Computed values

* Cr3P (I-4, no. 82): r2SCAN meta-GGA magnetic moment 0.00 μB per formula unit
* Li2PtH2 (I4/mmm): vdW-DF-cx magnetic moment 0.00 μB per formula unit
* Ba2CrTaO6 (P63/mmc): r2SCAN+U total magnetic moment 0.00 μB/formula unit
* V2H (C222, no. 21): DFT (PBEsol) magnetic moment per formula unit 0.00 μB
* Fe3Rh2PdNi6 (Pmm2, no. 25): DFT (PBEsol) (remark: another spin order may be lower) total magnetic moment 14.13 μB per formula unit
* Ba2La14Al4O5Te2 (I4/mmm, no. 139): r2SCAN+rVV10 total spin moment 0.00 μB/formula unit
* MnCo2Ga4 (R-3m, no. 166): r2SCAN meta-GGA net magnetic moment 0.00 μB per formula unit
* MnSnF4 (Cc, no. 9): r2SCAN meta-GGA total spin moment 0.00 μB/formula unit